Simulation summary

r2SCAN+SOC predicts that Ti2CGe (space group R3m) has a cell volume V (hexagonal axes, 12 atoms) of 160.1 Å³.